compound & symmetry & case & method & remark & result \\
\hline
orthorhombic MgGeN₂ & - & hole-type charge carriers & r²SCAN + SOC & - & maximum PF/τ at 300 K with a Seebeck coefficient of at least 100 μV/K in magnitude 8.9 ×10¹⁰ W/(m K² s) \\
Er2NiAs2 & P63/mmc & holes & r²SCAN + SOC & The undoped crystal's own electrons and holes change the coefficient by 10 μV/K or more up to 10²¹ per cm³ at 300 K, up to 10²¹ at 600 K and up to 10²¹ at 900 K, and the second set's often at heavier doping and lower temperature too. Those values, of which some even have their sign reversed, hang on the overlap, and on giving electrons and holes the same relaxation time. r2SCAN can close a real gap. In the DFT code and without spin-orbit coupling, HSE06 gives these bands no gap & (S²σ/τ)_max at T = 300 K 0.0014 ×10¹⁰ W/(m K² s) \\
Ca₂Bi₂O₂S₃ & C2/m & conduction-band electrons & HSE06 + SOC & - & (S²σ/τ)_max at T = 300 K 19 ×10¹⁰ W/(m K² s); (S²σ/τ)_max at T = 600 K 30 ×10¹⁰ W/(m K² s); (S²σ/τ)_max at T = 900 K 38 ×10¹⁰ W/(m K² s) \\
Sr₄Bi₂S & Cmce & conduction-band electrons & r²SCAN + SOC & The undoped crystal's own electrons and holes change the coefficient by 10 μV/K or more up to 10¹⁸ per cm³ at 900 K, and the second set's often at heavier doping and lower temperature too. Those values hang on the gap, and on giving electrons and holes the same relaxation time. r2SCAN usually makes a gap too narrow. HSE06 gives these bands a gap of 0.62 eV & (S²σ/τ)_max at T = 600 K 8.6 ×10¹⁰ W/(m K² s); (S²σ/τ)_max at T = 900 K 18 ×10¹⁰ W/(m K² s) \\
ordered BeSe₀.₅S₀.₅ & I4̄2d & hole-type charge carriers & r²SCAN + SOC & - & maximum PF/τ at 300 K with a Seebeck coefficient of at least 100 μV/K in magnitude 9.9 ×10¹⁰ W/(m K² s) \\
InSiSe3 & P-31m & electrons & HSE06 + SOC & - & maximum PF/τ at 300 K with a Seebeck coefficient of at least 100 μV/K in magnitude 1.6 ×10¹⁰ W/(m K² s); maximum PF/τ at 600 K with a Seebeck coefficient of at least 100 μV/K in magnitude 5.7 ×10¹⁰ W/(m K² s) \\
CdBeTe₂ & Cm & hole-type charge carriers & r²SCAN + SOC & - & (S²σ/τ)_max at T = 300 K 5.1 ×10¹⁰ W/(m K² s); (S²σ/τ)_max at T = 600 K 16 ×10¹⁰ W/(m K² s); (S²σ/τ)_max at T = 900 K 29 ×10¹⁰ W/(m K² s) \\
Ba₃Ga₃TaSi₂O₁₄ & P321 & conduction-band electrons & HSE06 + SOC & - & (S²σ/τ)_max at T = 300 K 3.6 ×10¹⁰ W/(m K² s); (S²σ/τ)_max at T = 600 K 11 ×10¹⁰ W/(m K² s); (S²σ/τ)_max at T = 900 K 18 ×10¹⁰ W/(m K² s) \\
Sr₂CaP₂ & Cmc2₁ & conduction-band electrons & r²SCAN + SOC & - & maximum PF/τ at 300 K with a Seebeck coefficient of at least 100 μV/K in magnitude 3.3 ×10¹⁰ W/(m K² s); maximum PF/τ at 600 K with a Seebeck coefficient of at least 100 μV/K in magnitude 17 ×10¹⁰ W/(m K² s) \\
PbTiO₄ & I4₁md & conduction-band electrons & r²SCAN + SOC & - & (S²σ/τ)_max at T = 300 K 6.9 ×10¹⁰ W/(m K² s); (S²σ/τ)_max at T = 600 K 20 ×10¹⁰ W/(m K² s); (S²σ/τ)_max at T = 900 K 40 ×10¹⁰ W/(m K² s) \\
ZnV₂O₆ & P1̄ & hole-type charge carriers & r²SCAN + SOC & - & (S²σ/τ)_max at T = 300 K 12 ×10¹⁰ W/(m K² s); (S²σ/τ)_max at T = 600 K 17 ×10¹⁰ W/(m K² s); (S²σ/τ)_max at T = 900 K 18 ×10¹⁰ W/(m K² s) \\
BaCa₂Te₃ & P3̄m1 & hole-type charge carriers & HSE06 + SOC & - & (S²σ/τ)_max at T = 300 K 4.7 ×10¹⁰ W/(m K² s); (S²σ/τ)_max at T = 600 K 13 ×10¹⁰ W/(m K² s); (S²σ/τ)_max at T = 900 K 21 ×10¹⁰ W/(m K² s) \\
LiCdBO₃ & P1̄ & conduction-band electrons & HSE06 + SOC & - & (S²σ/τ)_max at T = 300 K 2.9 ×10¹⁰ W/(m K² s); (S²σ/τ)_max at T = 600 K 8.1 ×10¹⁰ W/(m K² s); (S²σ/τ)_max at T = 900 K 15 ×10¹⁰ W/(m K² s) \\
SrAl₂Se₄ & Cccm & conduction-band electrons & r²SCAN + SOC & - & maximum PF/τ at 300 K with a Seebeck coefficient of at least 100 μV/K in magnitude 12 ×10¹⁰ W/(m K² s) \\
RbSn₂Cl₅ & I4/mcm & hole-type charge carriers & HSE06 + SOC & - & (S²σ/τ)_max at T = 300 K 14 ×10¹⁰ W/(m K² s); (S²σ/τ)_max at T = 600 K 18 ×10¹⁰ W/(m K² s); (S²σ/τ)_max at T = 900 K 18 ×10¹⁰ W/(m K² s) \\
Bi₄As₂S₃ & P3̄m1 & conduction-band electrons & HSE06 + SOC & - & (S²σ/τ)_max at T = 300 K 2.9 ×10¹⁰ W/(m K² s); (S²σ/τ)_max at T = 600 K 6.0 ×10¹⁰ W/(m K² s); (S²σ/τ)_max at T = 900 K 17 ×10¹⁰ W/(m K² s) \\
LiSbS₂ & C2/c & hole-type charge carriers & HSE06 + SOC & - & (S²σ/τ)_max at T = 300 K 2.5 ×10¹⁰ W/(m K² s); (S²σ/τ)_max at T = 600 K 7.0 ×10¹⁰ W/(m K² s); (S²σ/τ)_max at T = 900 K 17 ×10¹⁰ W/(m K² s) \\
KLuS₂ & R3̄m & hole-type charge carriers & r²SCAN + SOC & - & (S²σ/τ)_max at T = 300 K 8.8 ×10¹⁰ W/(m K² s); (S²σ/τ)_max at T = 600 K 22 ×10¹⁰ W/(m K² s); (S²σ/τ)_max at T = 900 K 37 ×10¹⁰ W/(m K² s) \\
LiSrTa₂O₆(OH) & Ama2 & conduction-band electrons & r²SCAN + SOC & - & (S²σ/τ)_max at T = 300 K 6.3 ×10¹⁰ W/(m K² s); (S²σ/τ)_max at T = 600 K 13 ×10¹⁰ W/(m K² s); (S²σ/τ)_max at T = 900 K 21 ×10¹⁰ W/(m K² s) \\
MgHgSi2P4 & I-4 & electrons & HSE06 + SOC & - & maximum PF/τ at 300 K with a Seebeck coefficient of at least 100 μV/K in magnitude 3.7 ×10¹⁰ W/(m K² s); maximum PF/τ at 600 K with a Seebeck coefficient of at least 100 μV/K in magnitude 41 ×10¹⁰ W/(m K² s) \\
CaAl₂O₄ & P2₁/c & conduction-band electrons & HSE06 + SOC & - & (S²σ/τ)_max at T = 300 K 2.7 ×10¹⁰ W/(m K² s); (S²σ/τ)_max at T = 600 K 7.5 ×10¹⁰ W/(m K² s); (S²σ/τ)_max at T = 900 K 14 ×10¹⁰ W/(m K² s) \\
Ag₂In₂SiS₆ & Cc & conduction-band electrons & r²SCAN + SOC & - & (S²σ/τ)_max at T = 300 K 2.0 ×10¹⁰ W/(m K² s); (S²σ/τ)_max at T = 600 K 5.4 ×10¹⁰ W/(m K² s); (S²σ/τ)_max at T = 900 K 9.6 ×10¹⁰ W/(m K² s) \\
Ba2HfTiO6 & P4mm & electrons & HSE06 + SOC & - & (S²σ/τ)_max at T = 300 K 6.0 ×10¹⁰ W/(m K² s); (S²σ/τ)_max at T = 600 K 21 ×10¹⁰ W/(m K² s); (S²σ/τ)_max at T = 900 K 45 ×10¹⁰ W/(m K² s) \\
antifluorite Na₂S & Fm3̄m & conduction-band electrons & HSE06 + SOC & - & (S²σ/τ)_max at T = 300 K 2.3 ×10¹⁰ W/(m K² s); (S²σ/τ)_max at T = 600 K 6.3 ×10¹⁰ W/(m K² s); (S²σ/τ)_max at T = 900 K 11 ×10¹⁰ W/(m K² s) \\